Within PBEsol, K2PdBrCl3 [Amm2] is found to have a cell volume V (Z = 2) of 413.7 Å³.

BaGaBi2 [C2/c] was studied in r2SCAN, where its unit cell volume equals 535.7 Å³, its number of atoms in the cell equals 16 and its volume per atom equals 33.48 Å³.